First-principles data

Crystal  Space group  Case  Theory  Remark  Result
intermetallic LaMg2Ni2  C2/m, No. 12  -  r2SCAN  -  field gradient Vzz (La) -9.61 ×10²¹ V/m²; field gradient's asymmetry (La) 0.25; quadrupole coupling size (La) 47.9 MHz; highest NQR line (La) 10.2 MHz; field gradient Vzz (Mg) -1.78 ×10²¹ V/m²; field gradient's asymmetry (Mg) 0.16
RaB2C2  I4/mcm, No. 140  -  r²SCAN shifted to the HSE06 gap  -  refractive index at long wavelengths 3.38; electronic permittivity 11.5; refractive index at 589 nm 1.90; birefringence at long wavelengths 1.021; birefringence at 589 nm 0.824; onset of direct absorption at 1 per μm 1.11 eV
niobium phosphide (NbP)  I4_1md, No. 109  dilute Ni impurity  r2SCAN  it replaces Nb  heat of solution at saturation 2.40 eV; change of volume -3.5 Å³ per solute atom
delafossite PtCoO2(0001)/trigonal HfSe2(0001)  -  -  r²SCAN+rVV10  -  shortest distance across 2.34 Å; interface dipole 0.13 eV
strontium iron iridium oxide (Sr4FeIrO8)  Cmmm, No. 65  -  r²SCAN+U  -  resistivity times mean free path along worst axis 81.1 ×10⁻¹⁶ Ω m²; spin polarisation of current -100 %
Y2MnHfO6  P21/c  -  r²SCAN+U  -  energy above hull 42 meV/atom; density 6.68 g/cm³; formation energy with spin-orbit coupling -3.524 eV/atom
SnGe3C8  P3m1  -  PET-MAD-S 1.6 (machine-learned potential)  -  lowest optical phonon at the zone centre (negative if imaginary) 78.07 cm⁻¹
protactinium cobalt phosphide (PaCo3P)  I4mm, No. 107  -  r2SCAN  -  absorption of a small sphere in water (400 to 700 nm) 9.5 μm²/μm³; absorption of a small sphere in water (700 to 1350 nm) 3.4 μm²/μm³
Al0.73Zr0.1Si0.09Li0.08O1.51 glass  -  -  r²SCAN+rVV10  a learned potential made the glass  density 3.30 g/cm³
LaAlO3(10−10) with a Ni(001) overlayer  -  -  r²SCAN+rVV10 with HSE06 band edges  -  electron barrier 2.08 eV
intermetallic SrCa4Mg5  P4/mmm, No. 123  -  r2SCAN  -  nearest neighbours (Ca–Mg) 3.42 Å; nearest neighbours (Sr–Mg) 3.63 Å
wolframite-type VInO4  P2/c, No. 13  F_O center, 4g position, fractional coordinates 0.29, 0.4, 0.04, growth environment where the defect forms most readily  r²SCAN with HSE06 band edges  further charges may be stable  formation energy with Fermi level at valence band top (charge +1) -2.26 eV
O-La glass (40 at.% La, balance O)  -  F_O center, mean of the individual site values, E_F at the valence band top, Δμ = 0 relative to the F2 and O2 molecules  HSE06  this method failed its lab check; a learned potential made the glass  formation energy (charge +1) -3.92 eV
Ti6FeTe2  P-62m  -  r2SCAN  -  resistivity times mean free path along worst axis 59.9 ×10⁻¹⁶ Ω m²; spin polarisation of current 22 %
intermetallic Ti2ZnGa  P4/mmm, No. 123  -  LDA  -  density of states within about 0.2 eV of the Fermi level 0.854 states/eV per atom; mean Fermi velocity 3.116 10⁵ m/s
C9H25NOPbSi2  P-1  -  r²SCAN+rVV10 shifted to the HSE06 gap  -  refractive index at 589 nm (at 31° from b) 1.64; refractive index at 589 nm (at 23° from a) 1.65; refractive index at 589 nm (at 54° from c) 1.69
Cs2Sb2O5  P1, No. 1  -  r2SCAN  -  energy above hull 31 meV/atom; cohesive energy 3.94 eV/atom; density 4.77 g/cm³; formation energy with spin-orbit coupling -1.636 eV/atom
KGaSe2O8  C2/m, No. 12  -  r²SCAN shifted to the HSE06 gap  -  onset of direct absorption at 1 per μm 5.54 eV; computed onset above band gap 0.50 eV; onset of direct absorption at 10 per μm 6.43 eV; direct absorption at 589 nm 0.00 per μm; efficiency of an ideal solar cell 0.5 μm thick by direct absorption 0.0 %
KAuN4O12  P2_1/c, No. 14  -  r2SCAN  -  highest phonon frequency 1618 cm-1; highest longitudinal phonon frequency at gamma 1618 cm-1; mean phonon frequency 538 cm-1; Debye temperature of the mean phonon frequency 1032 K; widest phonon gap 322 cm-1; zero point energy 100.0 meV/atom
CsVCl3  P63/mmc  -  r²SCAN+U+rVV10  -  elastic constant (C11) 38.7 GPa; elastic constant (C12) 13.2 GPa; elastic constant (C13) 9.2 GPa; elastic constant (C33) 55.2 GPa; elastic constant (C44) 7.2 GPa
Cs2KBiBr6  Fm-3m  -  r²SCAN0  -  computed band gap 5.24 eV
Sr3MoS6  C2/m  -  PBEsol  -  volume 24.6 Å³/atom
barium tin sulfide (Ba2Sn2S5)  C2/m, No. 12  -  r²SCAN+rVV10  -  field gradient Vzz (Ba) 7.24 ×10²¹ V/m²; field gradient's asymmetry (Ba) 0.71; quadrupole coupling size (Ba) 41.3 MHz; highest NQR line (Ba) 22.3 MHz; field gradient Vzz (Sn) -18.7 ×10²¹ V/m²; field gradient's asymmetry (Sn) 0.48
(10-17) calcite-type ScBO3 surface  R-3c, No. 167  -  r2SCAN  -  surface energy 1.21 J/m2